DFT results

Crystal; Symmetry; Case; Method; Result; experiment
Zn(N3)2; P21/c, monoclinic; -; r2SCAN+rVV10; "vibrational entropy (50 K) 18.9 J/(mol K); vibrational entropy (100 K) 51.8 J/(mol K); vibrational entropy (200 K) 107.8 J/(mol K); vibrational entropy (298 K) 149.8 J/(mol K); vibrational entropy (600 K) 240.1 J/(mol K); vibrational entropy (1000 K) 317.1 J/(mol K)"; -
Ti2AlN; P63/mmc, hexagonal; -; r2SCAN meta-GGA; "energy above hull 0.0 meV/atom; cohesive energy 5.73 eV/atom; states at Fermi level 0.46 per eV per atom; unenhanced Sommerfeld coefficient 4.32 mJ/(mol K²); density 4.35 g/cm³"; Sommerfeld coefficient = 5.92 mJ/(mol K²) (MAX phase, low-temperature heat capacity), density = 4.3 g/cm³
Ca2Cu2Al3; C2/m, monoclinic; -; r2SCAN meta-GGA; "energy above hull 16 meV/atom; cohesive energy 3.56 eV/atom; states at Fermi level 0.40 per eV per atom; unenhanced Sommerfeld coefficient 6.65 mJ/(mol K²); density 3.49 g/cm³"; -
Ca3Cu4Ge4; Immm, orthorhombic; -; r2SCAN+rVV10, harmonic; "ratio of the lowest phonon gap's upper edge to its lower (1 if there is no gap) by r2SCAN 1; zero-point energy by r2SCAN 28.9 meV per atom; vibrational entropy at 298 K by r2SCAN 383 J/(mol K)"; -
Zr6CON2; R3, rhombohedral; -; r2SCAN meta-GGA; "energy above hull 70 meV/atom; cohesive energy 6.99 eV/atom; states at Fermi level 0.41 per eV per atom; unenhanced Sommerfeld coefficient 9.7 mJ/(mol K²); density 6.83 g/cm³"; -
NbNi; P21/m, monoclinic; -; PBEsol+DMFT; electronic heat capacity coefficient γ 6.370 mJ/(mol K²); -
VSe2; C2/m, monoclinic; -; r2SCAN+rVV10; "energy above hull 16 meV/atom; cohesive energy 4.29 eV/atom; states at Fermi level 0.47 per eV per atom; unenhanced Sommerfeld coefficient 3.33 mJ/(mol K²); density 5.50 g/cm³"; -
YCo2Ga2; I4/mmm; (100) surface, 4.0 Å film; PBEsol+DMFT; electronic heat capacity coefficient γ 25.020 mJ/(mol K²); -
PdV2S2Se4; C2/m; -; PBEsol+DMFT; electronic heat capacity coefficient γ 7.110 mJ/(mol K²); -
SrCaAg2As2; P-3m1, trigonal; -; r2SCAN meta-GGA; "vibrational entropy (50 K) 40.2 J/(mol K); vibrational entropy (100 K) 105.0 J/(mol K); vibrational entropy (200 K) 194.4 J/(mol K); vibrational entropy (298 K) 251.4 J/(mol K); vibrational entropy (600 K) 354.6 J/(mol K); vibrational entropy (1000 K) 430.2 J/(mol K)"; -
YZrRuIr; P4mm, tetragonal; -; r2SCAN meta-GGA; "energy above hull 41 meV/atom; cohesive energy 6.56 eV/atom; states at Fermi level 0.27 per eV per atom; unenhanced Sommerfeld coefficient 2.52 mJ/(mol K²); density 10.51 g/cm³; formation energy with spin-orbit coupling -0.740 eV/atom"; -
Ag3O; P-31m; -; r2SCAN meta-GGA; electrons part of heat capacity 0.4 J/(mol K); -
3R-CuRhO2; -; -; r2SCAN, harmonic; "ratio of the lowest phonon gap's upper edge to its lower (1 if there is no gap) by r2SCAN 1.23; zero-point energy by r2SCAN 69.1 meV per atom; vibrational entropy at 298 K by r2SCAN 79.2 J/(mol K)"; -
Yb3PbO; Pm-3m, cubic; -; r2SCAN, harmonic; "ratio of the lowest phonon gap's upper edge to its lower (1 if there is no gap) by r2SCAN 1.78; zero-point energy by r2SCAN 24.2 meV per atom; vibrational entropy at 298 K by r2SCAN 213.5 J/(mol K)"; -
LiRh2Ge; Immm, orthorhombic; -; PBEsol+DMFT; electronic heat capacity coefficient γ 2.688 mJ/(mol K²); -
Sc2WFe5B2; P4/mbm; -; r2SCAN meta-GGA; "energy above hull 198 meV/atom; cohesive energy 5.30 eV/atom; states at Fermi level 0.81 per eV per atom; unenhanced Sommerfeld coefficient 19.1 mJ/(mol K²); density 7.80 g/cm³; formation energy with spin-orbit coupling -0.125 eV/atom"; -